Formula & Space group & Case & Functional & Result \\
\hline
trigonal CuI & P-3m1 & (10-10) face & r2SCAN+D4 & γ_surf 0.18 J/m² \\
rhombohedral VScN2 & R-3m & - & r2SCAN & ρ_calc 5.12 g/cm3; energy relative to the most stable decomposition products 51 meV/atom \\
orthorhombic Cr6Ti5HfGe6 & Amm2 & double counting: fixed, bands: pbesol, kelvin: 600 & PBEsol+DMFT at 600 K with a fixed double counting, paramagnetic & band gap of the paramagnetic state from DMFT 0.0 eV; mass enhancement m*/m from DFT+DMFT 2.85; γ per formula unit (DMFT) 239.8 mJ/(mol K²); DMFT persistent local moment 1.76 μ_B; DMFT instantaneous local magnetic moment 2.65 μ_B \\
triclinic C5H9N2NaO6 & P-1 & - & r2SCAN+rVV10 & stiffness matrix element C45 -2.2 GPa; stiffness matrix element C46 1.7 GPa; stiffness matrix element C56 -1.2 GPa \\